First-principles data

O1 Sc3 Ti1 in Pm-3m by SCAN (remark: not the ground state) -> volume of the unit cell 89.71 Å³, number of formula units Z 1
Ir3 Nb2 in I4/mmm by DFT (PBEsol) -> volume of the unit cell 157.6 Å³, number of formula units Z 2
Cl1 F4 H4 K1 in C2 by r²SCAN+rVV10 -> volume of the unit cell (Z = 2) 250.6 Å³
CuS in P63mc by DFT (r2SCAN) -> volume of the unit cell (Z = 2) 68.81 Å³, volume per atom 17.20 Å³
Pb1 S2 Se2 W1 in P-3m1 by DFT (LDA) -> volume of the unit cell 124.2 Å³, number of atoms in the cell 6
NiCo2Si6 in Immm by PET-OMat-S (machine-learned potential) -> volume of the unit cell 231.6 Å³, number of atoms in the cell 18, volume per atom 12.87 Å³
Na6 S2 Se1 in I4/mmm by OFR2 -> volume of the unit cell 419.7 Å³, number of atoms in the cell 18
As1 Fe1 In1 N1 in P3m1 by DFT (LDA) -> volume of the unit cell 60.77 Å³, number of atoms in the cell 4, volume per atom 15.19 Å³
HgGeAsBi in R3m by DFT (LDA) -> volume of the unit cell (hexagonal axes, 12 atoms) 350.0 Å³
Heusler ZrNi2In in Fm-3m by DFT (LDA) -> volume of the unit cell (16 atoms) 234.6 Å³
Ag1 Ba2 Lu1 O4 in P4/mmm by MACE-MPA-0+D3(BJ) (machine-learned potential) -> volume of the unit cell (Z = 1) 154.5 Å³
S2 Se3 Te1 Zn6 in P1 by DFT (r2SCAN) -> volume of the unit cell (12 atoms) 269.8 Å³
As2 Mo1 P2 W1 in Cm by DFT (r2SCAN) -> volume of the unit cell 191.2 Å³, number of formula units Z 2, volume per atom 15.93 Å³
Cl1 Co1 I1 in I2_12_12_1 by r²SCAN+U+rVV10 -> volume of the unit cell 375.1 Å³, number of atoms in the cell 12
Ag6 Cr2 F18 Mn1 in P-3m1 by PBE+U -> volume of the unit cell 403.4 Å³, number of formula units Z 1
Ba2 Cu1 Ge1 Si2 in Fmmm by r²SCAN+rVV10 -> volume of the unit cell 1219 Å³, number of atoms in the cell 48
elemental ruthenium (Ru) in Im-3m by DFT (LDA) -> volume of the unit cell (2 atoms) 27.06 Å³, volume per atom 13.53 Å³
Rb4SnO4 in P21/c by DFT (r2SCAN) -> volume of the unit cell (36 atoms) 823.7 Å³, volume per atom 22.88 Å³
Ca2 Mg1 Pd2 in Immm by hybrid DFT (HSE06) -> volume of the unit cell (10 atoms) 230.6 Å³, volume per atom 23.06 Å³
As2 Ba2 Cd2 O1 in I4/mmm by hybrid DFT (HSE06) -> volume of the unit cell (14 atoms) 360.8 Å³, volume per atom 25.77 Å³
TiZr2Pt in Ama2 by DFT (PBEsol) -> volume of the unit cell (16 atoms) 291.2 Å³
NaCl-type magnesium selenide by DFT (PBE) -> volume of the unit cell (Z = 4) 166.7 Å³
Cl6 In2 Zr1 in P-31m by r²SCAN+rVV10 -> volume of the unit cell 286.0 Å³, number of atoms in the cell 9
indium sesquitelluride (In2Te3) in F-43m by BEEF-vdW -> volume of the unit cell 6987 Å³, number of atoms in the cell 180
Br1 F3 N4 Th4 in I4mm by DFT (r2SCAN) -> volume of the unit cell (24 atoms) 427.8 Å³
CsLiSeO4 in F-43m by hybrid DFT (HSE06) -> volume of the unit cell (28 atoms) 544.1 Å³, volume per atom 19.43 Å³
Zr6AlSiC4 in P-6m2 by DFT (PBE) -> volume of the unit cell (12 atoms) 187.5 Å³
Cu2 Zn1 in I4/mmm by revPBE -> volume of the unit cell (Z = 2) 78.39 Å³, volume per atom 13.07 Å³
beta-elemental tantalum in P4_2/mnm by DFT (r2SCAN) -> volume of the unit cell 553.2 Å³, number of atoms in the cell 30, volume per atom 18.44 Å³
Li2 Mg1 S4 Sn1 in P2/m by HISS -> volume of the unit cell 142.0 Å³, number of atoms in the cell 8
Al4 As1 Bi1 Sb2 in R3m by r²SCAN+D3(BJ) -> volume of the unit cell (hexagonal axes, 24 atoms) 674.0 Å³
zinc blende mercury(II) telluride by DFT (PBEsol) -> volume of the unit cell 276.7 Å³, number of atoms in the cell 8, volume per atom 34.59 Å³